Computed values

## R-3 Y6WO12(10-11) on I-42d SiO2(101)
r²SCAN+rVV10 with HSE06 band edges results
valence band offset of Y6WO12 with respect to SiO2: 2.21 eV
conduction band offset of Y6WO12 with respect to SiO2: -1.20 eV

## In5Ir2Ti4 [P2/m]
DFT-r2SCAN results
C44: 73.5 GPa
C55: 45.8 GPa
C66: 71.2 GPa
C15: -20.1 GPa
C35: 3.1 GPa

## LuCo3 [R-3m]
r²SCAN+D3 results
local spin moment on Lu: 0.24 Bohr magnetons
local spin moment on Co: 1.83 Bohr magnetons

## CuAu-ordered InAlAs2 [P-4m2]
r²SCAN+rVV10 results
cell volume per atom: 25.2 Å³ per atom